{"compound": "rhombohedral Er1 Na1 S2", "space_group": "R3̄m", "system": "at T = 300 K", "method": "r²SCAN", "frequency below which heat is carried (50%) [cm-1]": 68, "frequency below which heat is carried (90%) [cm-1]": 136}
{"compound": "rhombohedral In4 P4 S1 Zn1", "space_group": "R3m", "system": "at T = 600 K", "method": "r2SCAN+rVV10", "frequency below which heat is carried (50%) [cm-1]": 42, "frequency below which heat is carried (90%) [cm-1]": 86}